{"compound": "orthorhombic ordered Cs0.2Na0.8Cl", "space_group": "Immm, #71", "method": "PBEsol", "energy of formation [eV/atom]": -1.82}
{"compound": "orthorhombic ordered Ba0.5Ca0.5O", "space_group": "Pnma, #62", "system": "K at the Ba position, in the growth that favours it most", "method": "r2SCAN with HSE06 band edges", "remark": "further charges may be stable", "formation energy with Fermi level at valence band top (charge -1) [eV]": 1.33}
{"compound": "cubic BaCaAgZn", "space_group": "F-43m, #216", "method": "r2SCAN", "interband ε2 (0.5 eV)": 66, "interband ε2 (0.75 eV)": 45, "interband ε2 (1 eV)": 18, "interband ε2 (1.25 eV)": 9.6, "interband ε2 (1.5 eV)": 7.5, "interband ε2 (2 eV)": 7.7}
{"compound": "triclinic ZnIn2TeSe3", "space_group": "P1, #1", "system": "N at the Te position, in the growth that favours it most", "method": "r2SCAN+rVV10 with HSE06 band edges", "remark": "further charges may be stable", "formation energy with Fermi level in mid gap [eV]": 2.87}
{"compound": "trigonal KAgSnBr6", "space_group": "P-31c, #163", "method": "r2SCAN+rVV10", "volume [Å³/atom]": 33.0}
{"compound": "orthorhombic Ge2ON2", "space_group": "Imm2, #44", "method": "r2SCAN", "elastic constant (C44) [GPa]": 55.5, "elastic constant (C55) [GPa]": 92.9, "elastic constant (C66) [GPa]": 21.8}
{"compound": "orthorhombic Ag2SbS3", "space_group": "Imm2, #44", "method": "r2SCAN+rVV10", "unscreened plasma energy of free electrons [eV]": 2.49, "least unscreened plasma energy over polarisations [eV]": 0.85, "lowest plasmon [eV]": 16.56, "sunlight absorbed by an opaque piece [%]": 68, "daylight through a 10 nm film [%]": 76, "width of hyperbolic range [eV]": 0.23}
{"compound": "orthorhombic PdAu14In", "space_group": "Amm2, #38", "method": "r2SCAN", "volume [Å³/atom]": 17.6}
{"compound": "Li2Mn(AsO4)(CO3)", "space_group": "P21/m", "method": "r2SCAN+U", "net moment [μB/atom]": 0.00}
{"compound": "tetragonal NdCuOTe", "space_group": "P4/nmm, #129", "method": "r2SCAN+rVV10", "remark": "4f moments left out", "net moment [μB/atom]": 0.00}
{"compound": "monoclinic C7H5CuN4S", "space_group": "P21/c, #14", "method": "r2SCAN+rVV10", "electron mass (along b) [m_e]": 3.8, "electron mass (along [10−1]) [m_e]": 6.2, "electron mass (at 23° from the normal to the ab plane) [m_e]": 10}
{"compound": "orthorhombic ReCoB2", "space_group": "Amm2, #38", "method": "TM", "density of states within about 0.2 eV of the Fermi level [states/eV per atom]": 0.539, "mean Fermi velocity [10⁵ m/s]": 2.930}
{"compound": "orthorhombic Hf2Ti2PdCu", "space_group": "Cmm2, #35", "system": "2 + 2 superlattice", "method": "r2SCAN", "density [g/cm³]": 9.940, "mean distance to the nearest neighbour [Å]": 2.730, "lattice constant a [Å]": 4.341, "lattice constant b [Å]": 11.10, "lattice constant c [Å]": 8.637, "mean distance from Hf to its 12 nearest neighbours [Å]": 2.983}
{"compound": "monoclinic Rb2LiBO3", "space_group": "C2, #5", "method": "HSE06", "computed least direct gap [eV]": 5.24, "computed band gap with spin-orbit coupling [eV]": 5.24}
{"compound": "hexagonal InMo3Se3", "space_group": "P63/m, #176", "method": "r2SCAN", "states at the Fermi level per eV per atom of its element (In 5s)": 0.00, "states at the Fermi level per eV per atom of its element (In 5p)": 0.007, "states at the Fermi level per eV per atom of its element (Mo 4d)": 0.032, "states at the Fermi level per eV per atom of its element (Se 4p)": 0.004}
{"compound": "monoclinic Rb2KInBr6", "space_group": "P21/c, #14", "method": "r2SCAN+rVV10", "energy above hull [meV/atom]": 11, "cohesive energy [eV/atom]": 3.03, "density [g/cm³]": 3.79}
{"compound": "orthorhombic Ra2GdCu2CoO7", "space_group": "Pmmm, #47", "method": "r2SCAN+U", "electron mass (along b) [m_e]": 0.36, "electron mass (along a) [m_e]": 1.0, "electron mass (along c) [m_e]": 4.7}
{"compound": "monoclinic ordered Sc3Zr0.5Ti0.5O", "space_group": "Cm, #8", "system": "on the lattice of Sc6HfZrO2", "method": "LDA", "density of states within about 0.2 eV of the Fermi level [states/eV per atom]": 1.242}
{"compound": "monoclinic CsLi2(OH)3", "space_group": "P21/m, #11", "system": "electrons in the conduction band", "method": "r2SCAN + SOC", "highest power factor over relaxation time (300 K) [×10¹⁰ W/(m K² s)]": 3.0, "highest power factor over relaxation time (600 K) [×10¹⁰ W/(m K² s)]": 8.1, "highest power factor over relaxation time (900 K) [×10¹⁰ W/(m K² s)]": 14}
{"compound": "tetragonal Ba4Ge3O10", "space_group": "I4/mmm, #139", "system": "+1.5% uniaxial strain along [110], other dimensions held", "method": "PBEsol", "lowest optical phonon at the zone centre (negative if imaginary) [cm⁻¹]": 63.20}
{"compound": "monoclinic ordered NbAs0.25P0.75", "space_group": "C2, #5", "method": "HSE12s", "remark": "without LO-TO splitting", "top optical phonon [cm-1]": 409}
{"compound": "monoclinic CsRb2GaO3", "space_group": "C2/m, #12", "method": "HSE06", "computed band gap [eV]": 4.13}
{"compound": "orthorhombic Ca2BiO2(AsO4)", "space_group": "Cmc21, #36", "system": "(110)-oriented surface", "method": "r2SCAN", "surface energy [J/m2]": 0.68}
{"compound": "orthorhombic barium metaniobate (BaNb2O6)", "space_group": "Pbam, #55", "system": "Nb 3d photoelectron line, reference: niobium, in space group 229", "method": "r2SCAN", "binding energy from the valence band top [eV]": 204.87, "binding energy shift [eV]": 2.57, "initial state part of the shift [eV]": 0.80, "screening part of the shift [eV]": 1.78}
{"compound": "tetragonal K2AgAsO4", "space_group": "I-4, #82", "method": "r2SCAN", "electron density of states mass [m_e]": 0.45, "effective density of conduction states at 300 K [per cm³]": 7.6e+18, "distance to the next conduction band [eV]": 3.86, "hole mass [m_e]": 8.0, "hole density of states mass [m_e]": 8.1, "effective density of valence states at 300 K [per cm³]": 5.8e+20}
{"compound": "rhombohedral Na4CeAc3S8", "space_group": "R-3m, #166", "method": "r2SCAN+rVV10", "mean Bader basin volume (Na) [Å³]": 9.9, "mean Bader basin volume (Ce) [Å³]": 20.8, "mean Bader basin volume (Ac) [Å³]": 24.5, "mean Bader basin volume (S) [Å³]": 36.0}
{"compound": "tetragonal Pd4Pt4Ag", "space_group": "I4/mmm, #139", "method": "r2SCAN", "resistivity times mean free path along worst axis [×10⁻¹⁶ Ω m²]": 7.16}
{"compound": "tetragonal ordered NiGe0.25Si0.75", "space_group": "P4mm, #99", "method": "MACE-MPA-0 (machine-learned potential)", "energy of formation [eV/atom]": -0.37}
{"compound": "monoclinic BiIn3Se6 (010)", "space_group": "P21/m, #11", "system": "8.3 Å film", "method": "r2SCAN", "surface electron affinity [eV]": 4.15}
{"compound": "cubic LaRu2 (111) contact on trigonal TiS2 (0001)", "method": "r2SCAN+rVV10 with HSE06 band edges", "remark": "this method failed a lab check: a barrier's change between two metals on one substrate", "electron barrier [eV]": 0.25, "hole barrier [eV]": 0.37}
{"compound": "triclinic C12H7ClFN3", "space_group": "P-1, #2", "method": "r2SCAN+rVV10", "energy above hull [meV/atom]": 350, "cohesive energy [eV/atom]": 5.27, "density [g/cm³]": 1.65}
{"compound": "monoclinic RbCsAg3AuP2", "space_group": "Cm, #8", "method": "PBEsol", "remark": "without LO-TO splitting", "top optical phonon [cm-1]": 427}